Calculated properties

PdB2O4 (I-42d) by DFT-r2SCAN => square root of the c-axis mean-square displacement (MSD) of Pd at 298 K 0.055 Å, Pd RMS displacement ⊥ c at 298 K 0.054 Å, square root of the c-axis mean-square displacement (MSD) of B at 298 K 0.058 Å, B RMS displacement ⊥ c at 298 K 0.057 Å, square root of the c-axis mean-square displacement (MSD) of O at 298 K 0.063 Å, O RMS displacement ⊥ c at 298 K 0.060 Å